Computed values

MgLi2Br4 in Cmmm, +1.6% [010] uniaxial strain by HSE -> longest Br bond length in the first coordination shell 2.807 Å, average transverse strain -0.426 %